{"formula": "Sr3CaMg4", "sg": "P4/mmm", "xc": "DFT-r2SCAN", "interband ε2 at 3 eV": 4.5, "interband ε2 at 5 eV": 1.6}
{"formula": "rhombohedral InCu₃Sc₄", "sg": "R3̄m", "xc": "DFT-r2SCAN", "interband ε2 at 0.5 eV": 32, "interband ε2 at 0.75 eV": 12, "interband ε2 at 1 eV": 8.3, "interband ε2 at 1.25 eV": 11, "interband ε2 at 1.5 eV": 11, "interband ε2 at 2 eV": 11}
{"formula": "hexagonal Al₃Zr₅Hf", "sg": "P6₃/mcm", "xc": "DFT-r2SCAN", "interband ε2 at 0.5 eV": 28, "interband ε2 at 0.75 eV": 19, "interband ε2 at 1 eV": 26, "interband ε2 at 1.25 eV": 26, "interband ε2 at 1.5 eV": 24, "interband ε2 at 2 eV": 21}
{"formula": "orthorhombic AlAuTa₂", "sg": "Pmmm", "xc": "DFT-r2SCAN", "interband ε2 at 3 eV": 19, "interband ε2 at 5 eV": 8.2}
{"formula": "hexagonal AuZr₆Te₂", "sg": "P6̄2m", "xc": "DFT-r2SCAN", "interband ε2 at 3 eV": 15, "interband ε2 at 5 eV": 8.0}
{"formula": "tetragonal Ga₂La₃", "sg": "P4/mbm", "xc": "DFT-r2SCAN", "interband ε2 at 3 eV": 7.4, "interband ε2 at 5 eV": 7.9}
{"formula": "monoclinic Sn₂InAg₈", "sg": "C2/m", "xc": "DFT-r2SCAN", "interband ε2 at 3 eV": 9.1, "interband ε2 at 5 eV": 3.4}
{"formula": "monoclinic AgPdY₂", "sg": "P2₁/m", "xc": "DFT-r2SCAN", "interband ε2 at 3 eV": 5.6, "interband ε2 at 5 eV": 5.2}
{"formula": "Pd3Zn", "sg": "Pmmn", "xc": "DFT-r2SCAN", "interband ε2 at 0.5 eV": 75, "interband ε2 at 0.75 eV": 50, "interband ε2 at 1 eV": 38, "interband ε2 at 1.25 eV": 33, "interband ε2 at 1.5 eV": 29, "interband ε2 at 2 eV": 20}
{"formula": "Ba8IrPt3", "sg": "R-3m", "xc": "r2SCAN+rVV10", "interband ε2 at 3 eV": 5.4, "interband ε2 at 5 eV": 4.4}
{"formula": "orthorhombic SnRu₄Ta₃", "sg": "Pmmm", "xc": "DFT-r2SCAN", "interband ε2 at 0.5 eV": 27, "interband ε2 at 0.75 eV": 15, "interband ε2 at 1 eV": 21, "interband ε2 at 1.25 eV": 22, "interband ε2 at 1.5 eV": 21, "interband ε2 at 2 eV": 25}
{"formula": "Sc9Ni5Ge8", "sg": "Immm", "xc": "DFT-r2SCAN", "interband ε2 at 0.5 eV": 40, "interband ε2 at 0.75 eV": 39, "interband ε2 at 1 eV": 32, "interband ε2 at 1.25 eV": 25, "interband ε2 at 1.5 eV": 22, "interband ε2 at 2 eV": 17}
{"formula": "Y3Rh2IrSn3", "sg": "P-62m", "xc": "DFT-r2SCAN", "interband ε2 at 0.5 eV": 35, "interband ε2 at 0.75 eV": 19, "interband ε2 at 1 eV": 21, "interband ε2 at 1.25 eV": 18, "interband ε2 at 1.5 eV": 22, "interband ε2 at 2 eV": 17}
{"formula": "rhombohedral CuPt₈La₃", "sg": "R3m", "xc": "DFT-r2SCAN", "interband ε2 at 0.5 eV": 53, "interband ε2 at 0.75 eV": 40, "interband ε2 at 1 eV": 33, "interband ε2 at 1.25 eV": 33, "interband ε2 at 1.5 eV": 31, "interband ε2 at 2 eV": 21}
{"formula": "monoclinic Pd₃Ta₄Te₁₆", "sg": "C2/m", "xc": "r2SCAN+rVV10", "interband ε2 at 0.5 eV": 35, "interband ε2 at 0.75 eV": 35, "interband ε2 at 1 eV": 29, "interband ε2 at 1.25 eV": 19, "interband ε2 at 1.5 eV": 20, "interband ε2 at 2 eV": 14}
{"formula": "orthorhombic CuAsSe", "sg": "Pnma", "xc": "DFT-r2SCAN", "interband ε2 at 0.5 eV": 7.0, "interband ε2 at 0.75 eV": 9.4, "interband ε2 at 1 eV": 12, "interband ε2 at 1.25 eV": 9.8, "interband ε2 at 1.5 eV": 8.3, "interband ε2 at 2 eV": 11}
{"formula": "Ag2Au7Al2", "sg": "Imm2", "xc": "DFT-r2SCAN", "interband ε2 at 0.5 eV": 136, "interband ε2 at 0.75 eV": 74, "interband ε2 at 1 eV": 46, "interband ε2 at 1.25 eV": 30, "interband ε2 at 1.5 eV": 19, "interband ε2 at 2 eV": 11}
{"formula": "rhombohedral Au₂PtCa₄", "sg": "R3̄m", "xc": "DFT-r2SCAN", "interband ε2 at 0.5 eV": 58, "interband ε2 at 0.75 eV": 88, "interband ε2 at 1 eV": 48, "interband ε2 at 1.25 eV": 23, "interband ε2 at 1.5 eV": 12, "interband ε2 at 2 eV": 5.6}
{"formula": "hexagonal InTm₂", "sg": "P6₃/mmc", "xc": "DFT-r2SCAN", "interband ε2 at 0.5 eV": 24, "interband ε2 at 0.75 eV": 17, "interband ε2 at 1 eV": 23, "interband ε2 at 1.25 eV": 32, "interband ε2 at 1.5 eV": 31, "interband ε2 at 2 eV": 15}
{"formula": "hexagonal In₃Rh₂Ca₃", "sg": "P6̄2m", "xc": "DFT-r2SCAN", "interband ε2 at 0.5 eV": 61, "interband ε2 at 0.75 eV": 34, "interband ε2 at 1 eV": 24, "interband ε2 at 1.25 eV": 11, "interband ε2 at 1.5 eV": 9.9, "interband ε2 at 2 eV": 11}
{"formula": "tetragonal Al₄La₅Br₄", "sg": "I4/mcm", "xc": "r2SCAN+rVV10", "interband ε2 at 3 eV": 7.6, "interband ε2 at 5 eV": 5.0}
{"formula": "orthorhombic ZnCaSrSi₃", "sg": "Fmmm", "xc": "DFT-r2SCAN", "interband ε2 at 3 eV": 16, "interband ε2 at 5 eV": 8.0}
{"formula": "hexagonal GaCuMg₁₄", "sg": "P6̄m2", "xc": "DFT-r2SCAN", "interband ε2 at 3 eV": 3.7, "interband ε2 at 5 eV": 0.78}
{"formula": "monoclinic Sn₄AuSeS₂", "sg": "P2/m", "xc": "DFT-r2SCAN", "interband ε2 at 0.5 eV": 65, "interband ε2 at 0.75 eV": 34, "interband ε2 at 1 eV": 31, "interband ε2 at 1.25 eV": 32, "interband ε2 at 1.5 eV": 32, "interband ε2 at 2 eV": 23}